1. cubic Co4 Hf1 Mn1 (F4̄3m): r2SCAN density of states at the Fermi level 1.07 per eV per atom